In$_2$GeBi$_2$ (space group C2/m)
functional: r2SCAN+rVV10
conventional cell volume (20 atoms): 571.4 Å³

alpha-cristobalite GeO2 (space group P41212)
functional: HSE06 hybrid DFT
unit cell volume: 187.6 Å³
number of formula units Z: 4

Ti12Si17As7 (space group Amm2)
functional: r2SCAN meta-GGA
volume of the conventional unit cell (Z = 2): 1083 Å³

Ti$_2$GaC MAX phase
functional: PET-OMAD-S (machine-learned potential)
conventional cell volume (8 atoms): 106.7 Å³

LaAu$_2$Al (space group R$\bar{3}$m)
functional: r2SCAN meta-GGA
conventional cell volume (hexagonal axes, Z = 3): 272.7 Å³

Li$_2$ClF (space group P4/mmm)
functional: DFT-LDA
volume of the unit cell (4 atoms): 47.68 Å³

hexagonal yttria (space group P$\bar{3}$m1)
functional: DFT (PBEsol)
conventional cell volume (Z = 1): 66.26 Å³

MgCu2-type ZrZn$_2$
functional: r2SCAN meta-GGA
unit cell volume: 397.7 Å³
number of formula units Z: 8
volume per atom: 16.57 Å³

Co$_2$AgCu$_2$Al$_5$ (space group Cm)
functional: PET-OMat-S (machine-learned potential)
cell volume (Z = 2): 281.3 Å³

C$_{12}$H$_{10}$Cl$_2$HgN$_2$O$_4$ (space group P$\bar{1}$)
functional: r2SCAN+D3(BJ)
conventional cell volume: 341.0 Å³
number of formula units Z: 1

Sr$_2$CdO$_3$ (space group P$\bar{3}$m1)
functional: r2SCAN meta-GGA
unit cell volume (Z = 1): 93.51 Å³
volume per atom: 15.59 Å³

SrPbZr$_2$O$_6$ (space group P4/mmm)
functional: optB88-vdW
unit cell volume (10 atoms): 146.0 Å³
volume per atom: 14.60 Å³

YLuTa$_2$O$_8$ (space group P2)
functional: r2SCAN meta-GGA
volume of the unit cell: 145.6 Å³
number of atoms in the cell: 12

Bi$_4$Sb$_2$Te$_5$Se (space group P3m1)
functional: PBE+D3(BJ)
volume of the unit cell (12 atoms): 385.1 Å³
volume per atom: 32.10 Å³

NiPtP$_4$ (space group P2/m)
functional: r2SCAN+rVV10
cell volume (6 atoms): 89.28 Å³

Fe3Pt (space group P4/mmm)
functional: PET-OMat-S (machine-learned potential)
volume of the unit cell (4 atoms): 51.79 Å³